According to r²SCAN+rVV10, tetragonal BaZnPbSb (I4/mmm, #139) has a magnetic moment of 0.00 μB per formula unit.
At the LDA (VWN) level, Fe13Mn3 (P4/mmm) (remark: another spin order may be lower) shows a total magnetic moment of 29.29 μB/formula unit.
At the HSE06 level, K2CuAs (Cmcm) shows a net magnetic moment of 0.00 μB per formula unit.
At the MS1 level, tetragonal VPt7 (I4/mmm, #139) shows a net magnetic moment of 1.37 μB per formula unit.
At the PBEsol+SOC level, orthorhombic YMn2Si2 (Fmmm, #69) (remark: another spin order may be lower) shows a net magnetisation of 3.66 μB per formula unit.
At the r²SCANh level, K2ZnGeO4 (I-4) shows a net moment of 0.00 μB/formula unit.
At the r2SCAN level, hexagonal ScMgGa (P-62m, #189) shows a net moment of 0.00 μB/formula unit.
According to r2SCAN, Sc2MgHf (P-6m2) (remark: the magnetic order is undecided) has a total spin moment per formula unit of 0.00 μB.
At the r2SCAN level, monoclinic CsCuTeO3 (C2/m, #12) shows a magnetic moment of 0.00 μB/formula unit.
At the r²SCAN+rVV10 level, monoclinic Ag8Cd3Ge4WTe12Se4 (Cm, #8) shows a total spin moment per formula unit of 0.00 μB.
At the r2SCAN level, hexagonal SrSc3As3 (P63/mmc, #194) (remark: the magnetic order is undecided) shows a total magnetic moment per formula unit of 0.00 μB.
According to r2SCAN, MgLa2CrO6 (P-1) (remark: other calculations of this phase find no net moment) has a net moment per formula unit of 2.0 μB.
At the r2SCAN level, LiTcGa2 (Fm-3m) shows a magnetic moment of 0.00 μB/formula unit.
At the PBEsol level, tetragonal Cs2RuF2Br4 (I4/mmm, #139) (remark: another spin order may be lower) shows a total spin moment of 2.00 μB per formula unit.
According to r²SCAN+U, triclinic Co2O(PO4) (P1, #1) has a net moment of 0.00 μB/formula unit.
According to vdW-DF-cx, tetragonal MgMnSi (P4/nmm, #129) (remark: not the ground state) has a magnetic moment of 1.79 μB per formula unit.
At the r²SCAN+U level, orthorhombic V2SiO5 (Fddd, #70) shows a net moment of 0.00 μB/formula unit.
According to r²SCAN+rVV10, Zr2PON (P3m1) has a total magnetic moment of 0.00 μB/formula unit.
At the r2SCAN level, Sc2Fe3Rh (P63/mmc) shows a magnetic moment per formula unit of 6.43 μB.
According to PBEsol, orthorhombic MnFeNi2 (Pmmm, #47) (remark: not the ground state) has a total spin moment of 4.85 μB/formula unit.
According to PBE, rhombohedral Pu2Pt3Ga (R-3m, #166) has a total spin moment of 11.13 μB/formula unit.
At the HSE06 level, hexagonal MgNi3 (P63/mmc, #194) (remark: another spin order may be lower) shows a total magnetic moment of 1.63 μB/formula unit.
At the r2SCAN level, monoclinic Sr2ZnSi (P21/m, #11) shows a total magnetic moment of 0.00 μB/formula unit.
At the SOGGA level, MnTiO3 (Pnma) (remark: not the ground state) shows a total magnetic moment of 5.00 μB/formula unit.
According to HSE06, Mn2CoNi (I-4m2) (remark: another spin order may be lower) has a magnetic moment of 10.08 μB/formula unit.
According to PBE, monoclinic potassium tetraiodozincate (K2ZnI4) (P21/m, #11) has a magnetic moment of 0.00 μB per formula unit.
According to PBEsol+SOC, tetragonal Pt3PdNi4 (P4mm, #99) has a net moment of 3.48 μB/formula unit.
At the r2SCAN level, cubic SmAg3(PO4)3 (Fm-3c, #226) (remark: 4f moments left out) shows a net moment per formula unit of 0.00 μB.
According to r2SCAN, hexagonal manganese monogermanide (MnGe) (P6/mmm, #191) has a net magnetic moment of 2.21 μB/formula unit.
According to r2SCAN, triclinic La2AlWN5 (P1, #1) has a total magnetic moment per formula unit of 0.00 μB.
According to r²SCAN+rVV10, YNiGaS4 (P4122) has a magnetic moment of 0.00 μB/formula unit.
According to r2SCAN, trigonal PbPt3Se5 (P31m, #157) has a net magnetic moment of 0.00 μB/formula unit.